Be2C (Fm-3m): theory against experiment

### Thermal expansion at 300 K
| source | value | notes |
|---|---|---|
| a learned potential, quasi-harmonic to first order, on a structure that the potential relaxed and DFT didn't | 6.9 10⁻⁶/K | calculated |
| measured | 10.4 10⁻⁶/K | ceramic, 298 to 1073 K, hot-pressed or sintered |
| measured | 10.5 10⁻⁶/K | 293 to 973 K, mean |
| measured | 10.8 10⁻⁶/K | antifluorite, 311 to 1255 K |

### Heat capacity at 300 K
| source | value | notes |
|---|---|---|
| a learned potential, quasi-harmonic to first order, at constant pressure, on a structure that the potential relaxed and DFT didn't | 38.7 J/(K mol Be2C) | calculated |
| measured | 41.97 J/(mol K) | heat capacity, CaF2 type |
| measured | 10.34 cal/(mol K) | heat capacity, 298.15 K |